crystal	symmetry	system	theory	remark	result
Ho3Al5O12	Ia-3d	-	r2SCAN	4f levels left out	calculated least direct gap 5.22 eV
monoclinic zirconium(IV) oxide	#14	nearest-neighbor Si_Zr–Ge_Zr pair	HSE06	a level of Ge_Zr–Si_Zr may be missing	binding energy (positive if they attract) (Fermi level at the host's own trapped hole's level) 0.14 eV; binding energy (positive if they attract) (Fermi level at mid-gap) 0.47 eV; binding energy (positive if they attract) (between neutral defects) 0.47 eV
Ca2AgSn	#123	-	r2SCAN	-	unscreened plasma energy of free electrons 3.87 eV; least unscreened plasma energy over polarisations 2.79 eV; lowest plasmon 11.00 eV; plasmonic quality −ε1/ε2 at 633 nm 0.47; sunlight absorbed by an opaque piece 40 %; daylight through a 10 nm film 39 %
SrCaAu	#62	-	r2SCAN	-	field gradient Vzz (Sr) 2.64 ×10²¹ V/m²; field gradient's asymmetry (Sr) 0.16; quadrupole coupling size (Sr) 19.4 MHz; highest NQR line (Sr) 3.23 MHz; field gradient Vzz (Ca) 0.85 ×10²¹ V/m²; field gradient's asymmetry (Ca) 0.88
Ta4Ni3S16	C2/m	-	r2SCAN+rVV10	-	energy of formation -0.78 eV/atom
Ta2Ni2Sn	#65	in the unit cell of Zr2Ni2Sn	HSE06	-	lowest optical phonon at the zone centre (negative if imaginary) -51.79 cm⁻¹
C10H13ClN2O4S	#12	-	r2SCAN+rVV10 shifted to the HSE06 gap	-	refractive index at long wavelengths 1.71; electronic permittivity 2.92; refractive index at 589 nm 1.75; birefringence at long wavelengths 0.309; birefringence at 589 nm 0.354; Abbe number 24
Zr3Fe	C2/m	-	r2SCAN	-	rms displacement at 298 K (Zr, a) 0.085 Å; rms displacement at 298 K (Zr, b) 0.087 Å; rms displacement at 298 K (Zr, c) 0.087 Å; rms displacement at 298 K (Fe, a) 0.098 Å; rms displacement at 298 K (Fe, b) 0.084 Å; rms displacement at 298 K (Fe, c) 0.100 Å
C13H8BBr9N6Pd	#2	-	r2SCAN+rVV10	-	mean Bader basin volume (Pd) 19.4 Å³; mean Bader basin volume (B) 1.9 Å³; mean Bader basin volume (C) 9.4 Å³; mean Bader basin volume (N) 11.1 Å³; mean Bader basin volume (H) 7.3 Å³; mean Bader basin volume (Br) 35.6 Å³
SnMgSe2	#186	-	rVV10	-	lowest optical phonon at the zone centre (negative if imaginary) 22.86 cm⁻¹
PtAu3	#123	-	HSE06	-	energy of formation 0.01 eV/atom
CaLaNi6Pt2B2	#191	-	r2SCAN	-	colour CIELAB (L*) 77; colour CIELAB (a*) 1; colour CIELAB (b*) 1; colour CIELAB (C*) 2